1. tetragonal TmAgTe₂: r²SCAN+rVV10 ΔE_f -1.05 eV/atom
2. Hg₁₆Zn₈OSe₂₄ in P1, triclinic, treated as non-magnetic: r²SCAN+rVV10 ΔE_f -0.41 eV/atom
3. CaAg₃Ga₂ in Cmmm, orthorhombic: r²SCAN-L ΔE_f -0.22 eV/atom
4. ScAg₂In in P6₃/mmc, hexagonal: r²SCAN ΔE_f -0.26 eV/atom
5. CrIrO₄ in Cmmm, orthorhombic: r²SCAN ΔE_f -1.58 eV/atom
6. KLiAgF6 in P-31c: LDA (remark: doubtful: it includes the strain energy of another functional's geometry) ΔE_f -1.99 eV/atom
7. Cu₂PdAsSe₄ in I4̄, tetragonal: r²SCAN ΔE_f -0.13 eV/atom
8. MgCd₄Zn₂Te₇ in Imm2, orthorhombic: vdW-DF2 (remark: doubtful: it includes the strain energy of another functional's geometry) ΔE_f -0.50 eV/atom
9. CuMn3O8 in R-3m: r²SCAN+U+rVV10 ΔE_f -1.38 eV/atom
10. Ni3PtGa3Al in R3: r²SCAN ΔE_f -0.52 eV/atom
11. Sr5Sn2As6 in Pbam: r²SCAN+rVV10 ΔE_f -1.10 eV/atom
12. Ti₂GeH in I4/mcm, tetragonal: r²SCAN ΔE_f -0.69 eV/atom
13. Pt₃Ag₂ in R3̄m, rhombohedral: r²SCAN ΔE_f -0.04 eV/atom
14. TiGeSi in Cmcm: r²SCAN ΔE_f -0.47 eV/atom
15. Zr₂Pt₃S₅Se₅ in P3m1, trigonal: r²SCAN+D3(BJ) ΔE_f -0.96 eV/atom
16. LiSrInO₃ in P2₁/m, monoclinic: r²SCAN ΔE_f -2.27 eV/atom